ordered Rb0.6Li0.4F in I4/mmm by r2SCAN -> electron effective mass mn* (density of states) 0.58 m₀, electron effective density of states (Nc) at room temperature 1.1e+19 per cm³, splitting between the lowest and second-lowest conduction bands 1.23 eV, valence-band hole effective mass 3.2 m₀, density of states effective mass of holes 10 m₀, valence band effective density of states Nv at room temperature 8.5e+20 per cm³
C20H13ClS in P-1 by r²SCAN+rVV10 -> electron effective mass mn* (density of states) 2.8 m₀, electron effective density of states (Nc) at room temperature 1.2e+20 per cm³, splitting between the lowest and second-lowest conduction bands 0.02 eV, valence-band hole effective mass 2.4 m₀, density of states effective mass of holes 3.0 m₀, valence band effective density of states Nv at room temperature 1.3e+20 per cm³
Rb2Se2S in Cmc2_1 by r²SCAN+rVV10 -> electron effective mass mn* (density of states) 0.85 m₀, electron effective density of states (Nc) at room temperature 2e+19 per cm³, splitting between the lowest and second-lowest conduction bands 1.20 eV, valence-band hole effective mass 3.5 m₀, density of states effective mass of holes 6.1 m₀, valence band effective density of states Nv at room temperature 3.7e+20 per cm³
CaFeV(P2O7)2 in P1 by r²SCAN+U -> electron effective mass mn* (density of states) 17 m₀, electron effective density of states (Nc) at room temperature 1.7e+21 per cm³, gap to the next-higher conduction band in the same spin channel 0.03 eV, exchange splitting between the conduction band minima of the two spin channels 1.44 eV, valence-band hole effective mass 18 m₀, density of states effective mass of holes 9.5 m₀